## Pb4SSe2Te in P2/m
r2SCAN meta-GGA results
volume of the unit cell (8 atoms): 241.1 Å³

## monoclinic C₃La₂Mn₂ in C2/m, #12
r2SCAN meta-GGA results
volume of the unit cell: 204.8 Å³
number of atoms in the cell: 14
volume per atom: 14.63 Å³

## cubic Ba₂GaO₆Ta in Fm-3m, #225
B1WC results
volume of the unit cell (Z = 4): 511.8 Å³

## monoclinic FeMn₃Pt₄ in P2/m, #10
PET-OMat-S (machine-learned potential) results
volume of the unit cell: 117.6 Å³
number of formula units Z: 1
volume per atom: 14.70 Å³

## Li2CdSiTe4 in I-42m
r2SCAN meta-GGA results
volume of the unit cell (Z = 2): 489.3 Å³

## CaCu2Au3 in P6/mmm
r2SCAN meta-GGA results
volume of the unit cell: 110.5 Å³
number of atoms in the cell: 6

## Mn2V3O8 in P63mc
r2SCAN meta-GGA results
volume of the unit cell (26 atoms): 275.1 Å³
volume per atom: 10.58 Å³

## tetragonal F₄Gd₄LaO₈Te₂Y₃ in P4mm, #99
r2SCAN meta-GGA results
volume of the unit cell: 365.2 Å³
number of atoms in the cell: 22

## monoclinic CoNb₂O₆ in C2/m, #12
DFT (PBEsol) results
volume of the unit cell (18 atoms): 214.6 Å³
volume per atom: 11.92 Å³

## monoclinic Hf₂O₇Sc₂ in C2/m, #12
HSE06 hybrid DFT results
volume of the unit cell (22 atoms): 318.8 Å³

## orthorhombic BaRh₂Zn₃ in Cmcm, #63
r2SCAN meta-GGA results
volume of the unit cell: 464.9 Å³
number of formula units Z: 4
volume per atom: 19.37 Å³

## hexagonal CdClHO in P6₃mc, #186
DFT (PBE) results
volume of the unit cell (8 atoms): 128.8 Å³
volume per atom: 16.10 Å³

## hexagonal BCo₄Y in P6/mmm, #191
r2SCAN meta-GGA results
volume of the unit cell: 147.7 Å³
number of atoms in the cell: 12
volume per atom: 12.31 Å³

## orthorhombic H₂NaPSe₄ in Fdd2, #43
r²SCAN+rVV10 results
volume of the unit cell: 1435 Å³
number of atoms in the cell: 64

## tetragonal Ga₃Mn in P4₂/mnm, #136
r2SCAN meta-GGA results
volume of the unit cell (Z = 4): 265.4 Å³

## orthorhombic GePtY₂ in Pmn2₁, #31
r2SCAN meta-GGA results
volume of the unit cell: 181.9 Å³
number of formula units Z: 2
volume per atom: 22.74 Å³

## Ag2SiTe3 in Cm
DFT (PBEsol) results
volume of the unit cell (Z = 2): 353.8 Å³

## Tl3TeBr in C2/m
DFT (PBEsol) results
volume of the unit cell: 691.1 Å³
number of atoms in the cell: 20
volume per atom: 34.56 Å³

## orthorhombic ordered Cd₀.₈Zn₀.₂S₀.₆Se₀.₄ in Imm2, #44
Stillinger-Weber (force field) results
volume of the unit cell (20 atoms): 496.3 Å³
volume per atom: 24.81 Å³

## trigonal O₆Pd₂Sr in P-31m, #162
r2SCAN meta-GGA results
volume of the unit cell (9 atoms): 124.9 Å³

## tetragonal AcN₃O in P4/nmm, #129
r²SCANh results
volume of the unit cell (10 atoms): 155.4 Å³

## tetragonal BO₄Ta in I4₁/a, #88
r2SCAN meta-GGA results
volume of the unit cell: 195.1 Å³
number of formula units Z: 4

## hexagonal HfZr₂ in P6/mmm, #191
DFT (PBEsol) results
volume of the unit cell (Z = 1): 65.49 Å³
volume per atom: 21.83 Å³

## orthorhombic Hg₂MgS₂Se in Cmc2₁, #36
DFT (PBEsol) results
volume of the unit cell (24 atoms): 613.3 Å³